We ran r2SCAN with HSE06 band edges on nitrogen substituting for oxygen in tetragonal Zr₃Ba₄O₁₀ [I4/mmm, tetragonal] (site 4c at 0 0.5 0, in the growth that favours it most) (remark: further charges may be stable) and found that its formation energy with Fermi level at valence band top (charge +3) is -2.51 eV, its formation energy with Fermi level at valence band top (charge 0) is 1.88 eV and its formation energy with Fermi level at valence band top (charge -1) is 3.86 eV. We ran HSE06 on monoclinic ThCeBa₂O₆ [P2₁/c, monoclinic] and found that its calculated least direct gap is 4.10 eV, its calculated band gap with spin-orbit coupling is 3.67 eV and its calculated least direct gap with spin-orbit coupling is 3.70 eV. We ran r²SCAN on MgAg4Au4 [I4/mmm] and found that its states at Fermi level with spin-orbit coupling is 0.29 per eV per atom. When orthorhombic NiLa₂Ge₃ [Pmm2, orthorhombic] is calculated with r²SCAN, the reflectance (450 nm) is 46 %, the reflectance (550 nm) is 47 %, the reflectance (633 nm) is 50 % and the reflectance (650 nm) is 51 %.